First-principles data

At the r²SCAN level, the chromium nickel germanide CrNiGe in P-62m, No. 189 shows a Cr 3d electron count per atom (filled states) of 5.0, an occupied Cr 3d band center relative to the Fermi level of -2.04 eV, a Ni 3d electron count per atom (filled states) of 8.9, an occupied Ni 3d band center relative to the Fermi level of -2.24 eV, a Ge 4s electron count per atom (filled states) of 1.4 and an occupied Ge 4s band center relative to the Fermi level of -9.68 eV.
At the r2SCAN+rVV10 level, the plutonium cadmium antimonide PuCdSb2 in P4/nmm, No. 129 shows a Pu 6d electron count per atom (filled states) of 2.6, a Pu 5f electron count per atom (filled states) of 5.6, an occupied Pu 5f band center relative to the Fermi level of -0.79 eV, a Cd 4d electron count per atom (filled states) of 10, an occupied Cd 4d band center relative to the Fermi level of -9.92 eV and a Sb 5s electron count per atom (filled states) of 1.5.
According to r²SCAN, Sr2Co2Si2C in C2/m, No. 12 has a Co 3d electron count per atom (filled states) of 7.9, an occupied Co 3d band center relative to the Fermi level of -2.53 eV, a Si 3p electron count per atom (filled states) of 3.3, an occupied Si 3p band center relative to the Fermi level of -2.76 eV, a C 2p electron count per atom (filled states) of 3.4 and an occupied C 2p band center relative to the Fermi level of -3.75 eV.
According to r²SCAN, the lanthanum rhodium gallium antimonide La2Rh4GaSb3 in P-4m2, No. 115 has a La 5d electron count per atom (filled states) of 2.1, an occupied La 5d band center relative to the Fermi level of -2.47 eV, a La 4f electron count per atom (filled states) of 0.2, an occupied La 4f band center relative to the Fermi level of -1.83 eV, a Rh 4d electron count per atom (filled states) of 8.5 and an occupied Rh 4d band center relative to the Fermi level of -2.61 eV.
At the r²SCAN level, the hafnium nickel arsenide Hf3Ni4As4 in I-42m, No. 121 shows an As 4p electron count per atom (filled states) of 3.9 and an occupied As 4p band centre relative to the VBM of -3.75 eV.
According to r²SCAN, La2Nb3O8S2 in Pnnm, No. 58 has an O 2p electron count per atom (filled states) of 4.8, an occupied O 2p band centre relative to the VBM of -4.94 eV, a S 3p electron count per atom (filled states) of 4.6 and an occupied S 3p band centre relative to the VBM of -2.70 eV.
At the r2SCAN+rVV10 level, Cs4AsH in C2/c, No. 15 shows a H 1s electron count per atom (filled states) of 1.6 and an occupied H 1s band centre relative to the VBM of -2.29 eV.
At the r²SCAN level, Na2ZrGeS5 in Cmc21, No. 36 shows a Zr 4d electron count per atom (filled states) of 2.6, a Ge 4s electron count per atom (filled states) of 1.2, an occupied Ge 4s band centre relative to the VBM of -10.04 eV, a Ge 4p electron count per atom (filled states) of 2.2, a S 3p electron count per atom (filled states) of 4.7 and an occupied S 3p band centre relative to the VBM of -2.04 eV.
According to r²SCAN, Mg4Au2In5 intermetallic in P2/m, No. 10 has an Au 5d electron count per atom (filled states) of 9.8, an occupied Au 5d band center relative to the Fermi level of -5.32 eV, an In 5s electron count per atom (filled states) of 1.4, an occupied In 5s band center relative to the Fermi level of -5.34 eV, an In 5p electron count per atom (filled states) of 2.5 and an occupied In 5p band center relative to the Fermi level of -3.13 eV.
At the r²SCAN level, the cerium indium tungsten oxide CeIn2WO8 in Cmmm, No. 65 shows an In 5p electron count per atom (filled states) of 0.7, an occupied In 5p band centre relative to the VBM of -3.40 eV, a W 5d electron count per atom (filled states) of 3.0, an occupied W 5d band centre relative to the VBM of -4.31 eV, an O 2p electron count per atom (filled states) of 4.8 and an occupied O 2p band centre relative to the VBM of -2.32 eV.
At the r²SCAN level, the barium gallium silicide Ba2GaSi in Amm2, No. 38 shows a Ba 5p electron count per atom (filled states) of 6.0, an occupied Ba 5p band center relative to the Fermi level of -14.00 eV, a Ga 4s electron count per atom (filled states) of 1.4, an occupied Ga 4s band center relative to the Fermi level of -5.86 eV, a Ga 4p electron count per atom (filled states) of 2.8 and an occupied Ga 4p band center relative to the Fermi level of -1.86 eV.
According to r2SCAN+U, the bismuth nickel indium oxide BiNi2InO6 in R3, No. 146 has an In 5s electron count per atom (filled states) of 0.5, an occupied In 5s band centre relative to the VBM of -5.13 eV, an In 5p electron count per atom (filled states) of 0.7, an occupied In 5p band centre relative to the VBM of -3.74 eV, an O 2p electron count per atom (filled states) of 5.0 and an occupied O 2p band centre relative to the VBM of -2.75 eV.
At the r²SCAN level, the lanthanum ruthenium silicide La2Ru2Si in C2/c, No. 15 shows a Si 3p electron count per atom (filled states) of 2.6 and an occupied Si 3p band center relative to the Fermi level of -3.26 eV.
At the r²SCAN level, the yttrium nickel telluride Y4NiTe in Pnma, No. 62 shows a Te 5p electron count per atom (filled states) of 4.4 and an occupied Te 5p band center relative to the Fermi level of -4.31 eV.
According to r²SCAN, Nb2FeRh5 intermetallic in Pbam, No. 55 has a Nb 4d electron count per atom (filled states) of 4.1, an occupied Nb 4d band center relative to the Fermi level of -3.25 eV, a Fe 3d electron count per atom (filled states) of 6.5, an occupied Fe 3d band center relative to the Fermi level of -2.92 eV, a Rh 4d electron count per atom (filled states) of 8.2 and an occupied Rh 4d band center relative to the Fermi level of -3.03 eV.
According to r2SCAN+U+rVV10, the barium silver copper chloride BaAgCuCl5 in C2/c, No. 15 has a Cl 3p electron count per atom (filled states) of 5.6 and an occupied Cl 3p band center relative to the Fermi level of -3.04 eV.
At the r²SCAN level, Y2CrCoSi2C in Cm, No. 8 shows an Y 4d electron count per atom (filled states) of 2.1, a Cr 3d electron count per atom (filled states) of 5.2, an occupied Cr 3d band center relative to the Fermi level of -2.16 eV, a Co 3d electron count per atom (filled states) of 7.9, an occupied Co 3d band center relative to the Fermi level of -2.17 eV and a Si 3p electron count per atom (filled states) of 3.0.
According to r²SCAN, Ni2IrCu in Cmmm has a Ni 3d electron count per atom (filled states) of 8.8, an occupied Ni 3d band center relative to the Fermi level of -1.94 eV, an Ir 5d electron count per atom (filled states) of 8.0, an occupied Ir 5d band center relative to the Fermi level of -3.61 eV, a Cu 3d electron count per atom (filled states) of 9.7 and an occupied Cu 3d band center relative to the Fermi level of -2.70 eV.
According to r²SCAN, NdAgAs2 in P4/nmm has a Nd 5d electron count per atom (filled states) of 2.2, an Ag 4d electron count per atom (filled states) of 9.8, an occupied Ag 4d band center relative to the Fermi level of -4.64 eV, an As 4s electron count per atom (filled states) of 1.6, an occupied As 4s band center relative to the Fermi level of -10.55 eV and an As 4p electron count per atom (filled states) of 3.7.
At the r2SCAN+rVV10 level, Rb3SrCe2S6 in C2/m shows a Rb 4p electron count per atom (filled states) of 6.0, an occupied Rb 4p band center relative to the Fermi level of -11.08 eV, a Ce 5d electron count per atom (filled states) of 2.0, a Ce 4f electron count per atom (filled states) of 1.1, an occupied Ce 4f band center relative to the Fermi level of -0.85 eV and a S 3p electron count per atom (filled states) of 4.9.
At the r²SCAN level, CrNpOSe2 in C2/m, No. 12 shows a Cr 3d electron count per atom (filled states) of 4.5, an occupied Cr 3d band center relative to the Fermi level of -2.75 eV, a Np 6d electron count per atom (filled states) of 1.4, an occupied Np 6d band center relative to the Fermi level of -4.33 eV, a Np 5f electron count per atom (filled states) of 4.2 and an occupied Np 5f band center relative to the Fermi level of -0.53 eV.
At the r2SCAN+rVV10 level, rock-salt YBi shows an Y 4d electron count per atom (filled states) of 1.9, a Bi 6s electron count per atom (filled states) of 1.6, an occupied Bi 6s band center relative to the Fermi level of -10.85 eV, a Bi 6p electron count per atom (filled states) of 3.9 and an occupied Bi 6p band center relative to the Fermi level of -2.33 eV.
According to r2SCAN+rVV10, C19H24N4O3 in P1, No. 1 has a N 2p electron count per atom (filled states) of 3.7 and an occupied N 2p band centre relative to the VBM of -4.08 eV.
According to r²SCAN, Sc4SnAsTe2 in P2/m, No. 10 has a Sc 3d electron count per atom (filled states) of 1.8, an occupied Sc 3d band center relative to the Fermi level of -2.64 eV, a Sn 5s electron count per atom (filled states) of 1.4, an occupied Sn 5s band center relative to the Fermi level of -7.74 eV, a Sn 5p electron count per atom (filled states) of 3.4 and an occupied Sn 5p band center relative to the Fermi level of -2.07 eV.
According to r²SCAN, CaC2-type LaC2 has a La 5d electron count per atom (filled states) of 1.7, an occupied La 5d band center relative to the Fermi level of -3.64 eV, a La 4f electron count per atom (filled states) of 0.2, an occupied La 4f band center relative to the Fermi level of -2.72 eV, a C 2p electron count per atom (filled states) of 3.0 and an occupied C 2p band center relative to the Fermi level of -4.46 eV.
At the r²SCAN level, the lanthanum ruthenium rhodium silicide La2Ru3RhSi4 in P-4m2, No. 115 shows a La 5d electron count per atom (filled states) of 2.1, an occupied La 5d band center relative to the Fermi level of -2.89 eV, a La 4f electron count per atom (filled states) of 0.2, an occupied La 4f band center relative to the Fermi level of -2.11 eV, a Ru 4d electron count per atom (filled states) of 7.5 and an occupied Ru 4d band center relative to the Fermi level of -2.58 eV.
At the r²SCAN level, BaPd6Ga4 intermetallic in P-6m2, No. 187 shows a Ba 5p electron count per atom (filled states) of 5.9, an occupied Ba 5p band center relative to the Fermi level of -13.30 eV, a Pd 4d electron count per atom (filled states) of 9.3, an occupied Pd 4d band center relative to the Fermi level of -3.26 eV, a Ga 4s electron count per atom (filled states) of 1.3 and an occupied Ga 4s band center relative to the Fermi level of -6.58 eV.
According to r²SCAN, LaCu(SO4)2 in P-3m1, No. 164 has a La 5d electron count per atom (filled states) of 1.0, an occupied La 5d band centre relative to the VBM of -6.91 eV, a La 4f electron count per atom (filled states) of 0.2, an occupied La 4f band centre relative to the VBM of -5.40 eV, a Cu 3d electron count per atom (filled states) of 9.9 and an occupied Cu 3d band centre relative to the VBM of -0.37 eV.
According to r²SCAN, the barium palladium niobium oxide Ba4Pd3NbO12 in R-3m, No. 166 has an O 2p electron count per atom (filled states) of 5.0 and an occupied O 2p band center relative to the Fermi level of -4.00 eV.
At the r²SCAN level, CaLaMg in P4/nmm shows a La 5d electron count per atom (filled states) of 2.6, an occupied La 5d band center relative to the Fermi level of -1.00 eV, a La 4f electron count per atom (filled states) of 0.1 and an occupied La 4f band center relative to the Fermi level of -0.62 eV.
According to r2SCAN+rVV10, the manganese gallium selenide MnGaSe3 in Cmc21, No. 36 has a Mn 3d electron count per atom (filled states) of 5.3, an occupied Mn 3d band center relative to the Fermi level of -3.66 eV, a Ga 4s electron count per atom (filled states) of 1.0, an occupied Ga 4s band center relative to the Fermi level of -7.81 eV, a Ga 4p electron count per atom (filled states) of 1.8 and a Se 4p electron count per atom (filled states) of 4.6.
According to r2SCAN+U, KAg2FeV2O8 in P-3, No. 147 has a V 3d electron count per atom (filled states) of 3.0, an occupied V 3d band centre relative to the VBM of -3.65 eV, an O 2p electron count per atom (filled states) of 4.9 and an occupied O 2p band centre relative to the VBM of -2.86 eV.